FeGe₂ (No. 136); rSCAN; calculated minimum direct band gap: 1.014 eV
ordered Ga₀.₄Al₀.₆Sb (No. 160); r²SCAN0; calculated minimum direct band gap: 2.001 eV
HfSe₂I₂ (No. 2); DFT-LDA; calculated minimum direct band gap: 1.201 eV
C₄H₂N₂O₄ (No. 14), at 1.5 GPa; r²SCAN+D3(BJ)-ATM; calculated minimum direct band gap: 2.481 eV
K₂PtF₆ (No. 164); GW (G0W0@PBE); calculated minimum direct band gap: 6.598 eV
KZn₂BO₃Cl₂ (No. 155), +0.75% biaxial strain in the (0001) plane; r²SCAN+D4; calculated minimum direct band gap: 4.733 eV
ordered In₀.₂₅Ga₀.₅Al₀.₂₅Sb₀.₅As₀.₅ (No. 8), -3% uniaxial strain along [001], other dimensions held; HSE06 hybrid DFT; calculated minimum direct band gap: 0.948 eV; total energy per atom referenced to zero strain: 9.035 meV atom⁻¹; uniaxial stress (+ tensile, − compressive): -3.605 GPa
SrB₂PbO₆ (No. 148); EV93; calculated minimum direct band gap: 3.094 eV
SnC2O4 (C2/c); M11; calculated minimum direct band gap: 9.147 eV
LiBaSb (No. 187); GW (G0W0@PBE); calculated minimum direct band gap: 1.119 eV
Al₂B₄As₃PSb₂ (No. 8), -1.5% uniaxial strain along [010]; SCAN+rVV10; calculated minimum direct band gap: 0.736 eV
Cu₂SnS₂Te (No. 44); mBEEF (remark: doubtful: the gap is so narrow that the bands may be crossed or inverted); calculated minimum direct band gap: 0.083 eV